DFT results

- BaMgRu2O8 (space group I-4, no. 82): MACE-MPA-0 (machine-learned potential) volume of the unit cell 346.0 Å³, number of formula units Z 2
- YAlSi2O7 (space group C2): MACE-MPA-0 (machine-learned potential) cell volume V (22 atoms) 248.3 Å³
- tantalum dioxybromide (TaO2Br) (space group P4/mmm, no. 123): SevenNet-l3i5 (machine-learned potential) unit cell volume 81.01 Å³, number of atoms in the cell 4
- FePtNi2 (space group Pmm2, no. 25): EAM (force field) volume of the unit cell (Z = 1) 45.57 Å³
- cesium aluminate (CsAlO2) (space group Fd-3m, no. 227): DFT (PBEsol) volume of the conventional unit cell (Z = 8) 535.5 Å³, volume per atom 16.73 Å³
- Pd2CuSn (space group I4/mmm, no. 139): r2SCAN meta-GGA cell volume 122.6 Å³, number of formula units Z 2
- HfVSb (space group I4/mmm, no. 139): r2SCAN meta-GGA unit cell volume 230.2 Å³, number of formula units Z 4, volume per atom 19.18 Å³
- Fe2Co7Al2B8 (space group Imm2, no. 44): r2SCAN meta-GGA cell volume (38 atoms) 321.5 Å³, volume per atom 8.460 Å³
- MgCdS2 (space group R32, no. 155): r2SCAN meta-GGA volume of the unit cell (hexagonal axes) 1063 Å³, number of formula units Z 9
- In2PSb (space group Pmc2_1, no. 26): DFT (PBEsol) volume of the unit cell (8 atoms) 237.6 Å³
- YAl3O6 (space group Pmc2_1, no. 26): r2SCAN meta-GGA conventional cell volume 188.0 Å³, number of atoms in the cell 20
- Ge3Sn2C3 (space group Fmm2, no. 42): DFT (PBEsol) unit cell volume 522.0 Å³, number of formula units Z 4, volume per atom 16.31 Å³
- SiGe (space group P3m1, no. 156): GFN1-xTB (tight binding) cell volume 231.5 Å³, number of formula units Z 5
- AgSb2Sn (space group P4mm, no. 99): r²SCAN-L unit cell volume 100.1 Å³, number of atoms in the cell 4
- Mn5P2Se2 (space group P-3m1, no. 164): r²SCAN+rVV10 unit cell volume (9 atoms) 158.0 Å³
- GaBP2 (space group P3m1, no. 156): PET-OMAD-S (machine-learned potential) unit cell volume (4 atoms) 62.04 Å³
- Ba2BiSnS5 (space group Cmc2_1, no. 36): r²SCAN+rVV10 unit-cell volume 994.0 Å³, number of atoms in the cell 36
- In2Al2NP3 (space group P3m1, no. 156): MS-B86bl unit-cell volume (8 atoms) 165.7 Å³
- Hf2TiSe3Te3 (space group P3m1, no. 156): HSE06+D3(BJ) unit-cell volume (Z = 1) 223.2 Å³
- P-phase sodium niobate (space group Pbcm, no. 57): SCAN unit cell volume (40 atoms) 470.0 Å³
- Cd2ZnSeTe2 (space group Cmc2_1, no. 36): DFT (PBEsol) cell volume 714.4 Å³, number of formula units Z 4
- C2GeSi (space group P3m1, no. 156): r2SCAN meta-GGA unit-cell volume (8 atoms) 99.78 Å³
- ZrNbN2 (space group R-3m, no. 166): DFT (PBEsol) unit cell volume (hexagonal axes, 12 atoms) 133.4 Å³
- MgPbF6 (space group Fm-3m, no. 225): DFT-LDA unit cell volume (32 atoms) 508.1 Å³
- CHN2Cl2 (space group P-1, no. 2): r²SCAN+D4 unit-cell volume 192.7 Å³, number of atoms in the cell 12
- GeSi7 (space group R3): GFN1-xTB (tight binding) unit cell volume (hexagonal axes) 491.8 Å³, number of formula units Z 3
- BaZrRhAl (space group F-43m, no. 216): DFT (PBEsol) volume of the unit cell (16 atoms) 325.0 Å³
- Ca2PtAuAs2 (space group P-6m2, no. 187): r²SCAN+rVV10 unit cell volume (6 atoms) 130.1 Å³
- Rb3AuI2 (space group I4/mmm, no. 139): PET-OMat-S (machine-learned potential) cell volume 605.9 Å³, number of atoms in the cell 12, volume per atom 50.49 Å³
- Na5Tb4Si4O16F (space group I-4, no. 82): r2SCAN meta-GGA volume of the unit cell (Z = 2) 726.6 Å³
- pyrochlore Lu2Hf2O7 (space group Fd-3m): SevenNet-l3i5 (machine-learned potential) unit cell volume 1119 Å³, number of formula units Z 8
- CsCdP (space group P4/nmm, no. 129): PBEsol+D3(BJ) cell volume (6 atoms) 160.0 Å³